DFT results

At the DFT (r2SCAN) level, BaO8 (I4/m) shows a unit cell volume (18 atoms) of 299.3 Å³.

At the DFT (r2SCAN) level, CrGa6La2 (Fm-3m) (remark: not the ground state) shows a cell volume V (36 atoms) of 745.3 Å³.

According to DFT (PBEsol), Bi2O8SbTa (P2/c) has a unit cell volume (Z = 2) of 377.6 Å³.

At the hybrid DFT (HSE06) level, C2Sr-II (C2/c) shows a volume of the conventional unit cell (12 atoms) of 231.1 Å³.